DFT results

compound  symmetry  method  remark  result
SrMg2In2N4  P4/m  r2SCAN  -  conventional cell volume (Z = 2) 265.7 Å³; volume per atom 14.76 Å³
Chevrel-phase SrMo₆S₈  -  r2SCAN  -  volume of the conventional unit cell (hexagonal axes, Z = 3) 873.5 Å³
monoclinic LiTlPbF₄  #11  r2SCAN  -  unit cell volume 239.7 Å³; number of formula units Z 2; volume per atom 17.12 Å³
cubic TiV₂O₄  #227  HSE06  -  unit cell volume (56 atoms) 612.6 Å³
orthorhombic Mn₂AlP₂  #65  MACE-MPA-0 (machine-learned potential)  doubtful: it relaxed to a cell whose proportions differ from the given one's by over 8%  unit cell volume 145.8 Å³; number of atoms in the cell 10
monoclinic NaHTe  #11  r2SCAN  -  volume of the conventional unit cell (Z = 2) 144.8 Å³
orthorhombic Na₂RuONBr₅  #62  r²SCAN+rVV10  -  cell volume V (Z = 4) 1024 Å³
trigonal Hg₂Cd₃Se₅  #156  r²SCAN+rVV10  -  conventional cell volume 2291 Å³; number of formula units Z 8
rhombohedral HgZnSSe  #160  r2SCAN  -  unit cell volume (hexagonal axes) 292.1 Å³; number of formula units Z 3; volume per atom 24.34 Å³
Y2CoS  P21/m  MACE-MPA-0 (machine-learned potential)  -  volume of the conventional unit cell (8 atoms) 170.0 Å³; volume per atom 21.25 Å³
triclinic Ti₈O₁₅  #2  r²SCAN+U  -  volume of the conventional unit cell 488.5 Å³; number of atoms in the cell 46
Mg2HgZn2Se5  I-4m2  PET-OMat-S+D3(BJ) (machine-learned potential)  -  cell volume (20 atoms) 504.6 Å³
V3F8  P2/m  r²SCAN+rVV10  -  cell volume V 135.1 Å³; number of atoms in the cell 11
Ni3Pt2  P-1  r2SCAN  -  unit cell volume 127.3 Å³; number of formula units Z 2; volume per atom 12.73 Å³
trigonal Ge₂Br  #164  vdW-DF-cx  -  unit cell volume (6 atoms) 165.4 Å³
LaSc2F3At6  Cm  BEEF-vdW  -  unit cell volume (Z = 2) 765.7 Å³; volume per atom 31.91 Å³
orthorhombic B₂NP  #35  GFN1-xTB (tight binding)  -  volume of the unit cell (8 atoms) 101.9 Å³
tetragonal Ti₂MnB₂  #127  r2SCAN  -  unit cell volume (Z = 2) 103.3 Å³; volume per atom 10.33 Å³
tetragonal Rb₂Mg₂SbBi  #99  PBE  -  unit-cell volume (Z = 1) 215.3 Å³
monoclinic NiCo₂As₂Cl₂  #8  PET-OMat-S (machine-learned potential)  -  conventional cell volume (28 atoms) 471.1 Å³
KF  Fm-3m  PBE+D3(BJ)  -  unit cell volume 153.2 Å³; number of atoms in the cell 8
orthorhombic Y₂PdSi  #38  WC  doubtful: the cell isn't fully relaxed  unit cell volume (8 atoms) 174.6 Å³
rhombohedral GaAlAsSb  #160  LDA  -  unit cell volume (hexagonal axes) 303.0 Å³; number of formula units Z 3
monoclinic Ge₃Si₃N₈  #6  PET-MAD-S 1.6 (machine-learned potential)  -  cell volume 158.4 Å³; number of formula units Z 1
orthorhombic PdAg₅  #65  PBEsol  -  cell volume V (Z = 2) 194.9 Å³
orthorhombic YPd₂Ge  #62  r2SCAN  -  cell volume (Z = 4) 291.5 Å³
tetragonal MnFe₃Se₄  #111  PBEsol  -  cell volume 150.5 Å³; number of atoms in the cell 8
monoclinic Ba₄Ir₂CuAu  #6  PET-OMat-S (machine-learned potential)  -  unit cell volume 303.5 Å³; number of atoms in the cell 8
rhombohedral Nb₂Cu₃Ag  #166  LDA  -  conventional cell volume (hexagonal axes, 18 atoms) 249.8 Å³
trigonal PtCoNi  #156  r2SCAN  -  unit-cell volume 75.46 Å³; number of atoms in the cell 6
rhombohedral ZnSnCTe  #160  PBEsol  -  volume of the conventional unit cell (hexagonal axes, Z = 3) 254.4 Å³
tetragonal LaTa₂Ru₃  #123  BEEF-vdW  -  unit-cell volume (6 atoms) 109.6 Å³